With HSE06 with spin-orbit coupling where it matters, at 300 K, we obtain for TlNO3-III an electron density-of-states effective mass (HSE06) of 4.56 m_0.